trigonal TmYO₂Cl₂ (space group P3m1) | r2SCAN+D4 | cell volume: 227.2 Å³ | number of formula units Z: 2
tetragonal Hf₂VC₃ (space group I4/mmm) | PBEsol | cell volume: 133.8 Å³ | number of atoms in the cell: 12